Computed values

1. monoclinic Y4Co3C5 [No. 12]: r²SCAN avg. Bader charge (Y) 1.76 e, avg. Bader charge (Co) -0.31 e, avg. Bader charge (C) -1.22 e